DFT results

Ba5Ga2As (space group I4/mcm, no. 140) by r2SCAN => number of interstitial electrons per formula unit 0.09
MgZrSb (space group P4/nmm, no. 129) by r2SCAN => number of interstitial electrons per formula unit 0.06
Sc12RhIn3 (space group P4/mmm, no. 123) by r2SCAN => number of interstitial electrons per formula unit 0.57
Y10In3Bi3 (space group P-62m, no. 189) by r2SCAN => number of interstitial electrons per formula unit 0.03